First-principles data

With DFT-r2SCAN, we obtain for TiCuAu2 (Pmmn) a shortest Ti–Au bond length of 2.69 angstrom and a shortest Cu–Au bond length of 2.70 angstrom.
With HSE06+BSE, we obtain for KCuC2N2 (R-3m) an EB of the lowest-lying direct exciton of 2.328 eV and an energy of the first bright exciton of 2.372 eV.